Calculated properties

Calculations on Ta5W4Al (P4/mmm, no. 123) with r2SCAN yield a shear elastic modulus of 84.0 GPa, a Young's modulus of 225 GPa, a Poisson ratio (ν) of 0.34, a ρ of 16.5 g/cc, an inverse volume compressibility of 233 GPa and an elastic anisotropy (universal index) of 0.07.
With r2SCAN, we obtain for Bi25GaO39 (P1, no. 1) a cell volume per atom of 16.5 Å³/atom.
With PBEsol, we obtain for Cs2Hg3Zr2S8 (P-1, no. 2) a lowest optical-branch frequency at the BZ center (negative for an imaginary mode) of 22.01 cm-1, an average electronic part of the relative permittivity of 5.727 and a long-wavelength index of refraction (isotropic average) of 2.393.
With r2SCAN+rVV10, we obtain for Al–Y–Hf–O–N glass (17.6 at.% Al, 13.4 at.% Y, 10.9 at.% Hf, 37.8 at.% O and 20.3 at.% N) (remark: a learned potential made the glass) a mass density of 5.761 g/cc, a Young's modulus of 139 GPa, a mean coordination of the cations of 5.21, an average bond length of 2.109 Å and an energy of formation of -2.82 eV atom⁻¹.